DFT results

| Crystal | Space group | Theory | Result |
|---|---|---|---|
| AlRh$_2$Si | #123 | DFT-PBEsol | unit cell volume 52.09 Å³; number of formula units Z 1 |
| titanium(IV) sulfide (TiS$_2$) | #29 | MACE-MPA-0 (machine-learned potential) | unit cell volume (Z = 4) 206.1 Å³ |
| Sr4AgIn12 | Im-3m | DFT-r2SCAN | unit cell volume 937.7 Å³; number of atoms in the cell 34 |
| W$_5$S$_8$ | #12 | DFT-r2SCAN | unit cell volume (Z = 2) 449.1 Å³ |
| Li2AuTe | Fm-3m | DFT-PBEsol | unit cell volume 282.2 Å³; number of atoms in the cell 16 |
| CaCuO$_2$Br | #63 | r2SCAN+rVV10 | unit cell volume (20 atoms) 337.4 Å³; volume per atom 16.87 Å³ |
| LiScZrO$_4$ | #74 | DFT-r2SCAN | unit cell volume (28 atoms) 353.1 Å³ |
| tribarium silicate (Ba$_3$SiO$_5$) | #215 | DFT-HSE06 | unit cell volume 164.7 Å³; number of formula units Z 1 |
| SnZrAs₂I₂ | P2/m | PBE+D3(BJ) | unit cell volume 177.4 Å³; number of atoms in the cell 6 |
| Ga2Al2In3P7 | Imm2 | DFT-PBEsol | unit cell volume (Z = 2) 624.6 Å³; volume per atom 22.31 Å³ |
| ZnBi$_2$MnO$_6$ | #146 | PBE+U | unit cell volume (hexagonal axes, 30 atoms) 378.6 Å³ |
| Mg2Zn4GeO8 | I4/mmm | MACE-MPA-0 (machine-learned potential) | unit cell volume 318.5 Å³; number of formula units Z 2 |
| Cd2BeSeTe2 | I-4m2 | PET-OMat-S (machine-learned potential) | unit cell volume 351.8 Å³; number of formula units Z 2 |
| Zn$_4$SSe$_2$Te | #115 | DFT-r2SCAN | unit cell volume 186.2 Å³; number of atoms in the cell 8 |
| Ca2SnGeP4 | I-4 | DFT (LDA) | unit cell volume 375.1 Å³; number of formula units Z 2 |
| hcp rhenium | - | DFT-PBEsol | unit cell volume 29.12 Å³; number of atoms in the cell 2 |
| Ga$_2$Al$_2$As$_3$Sb | #42 | DFT-PBEsol | unit cell volume 773.8 Å³; number of formula units Z 4 |
| YbAu$_2$ | #191 | DFT-PBEsol | unit cell volume (3 atoms) 61.36 Å³ |
| TiGa3O6 | R3 | DFT-PBEsol | unit cell volume (hexagonal axes, Z = 3) 300.6 Å³ |
| 1T-platinum(IV) selenide | - | rev-vdW-DF2 | unit cell volume 63.30 Å³; number of formula units Z 1; volume per atom 21.10 Å³ |
| GeSe | I4/m | r2SCAN+rVV10 | unit cell volume (Z = 8) 447.2 Å³; volume per atom 27.95 Å³ |
| Ga3Ge | I4/mmm | DFT-r2SCAN | unit cell volume 146.3 Å³; number of atoms in the cell 8 |
| MgZrN$_2$ | #141 | DFT-HSE06 | unit cell volume 181.4 Å³; number of atoms in the cell 16 |
| europium(II) metasilicate (EuSiO$_3$) | #221 | DFT-PBE | unit cell volume (Z = 1) 51.60 Å³ |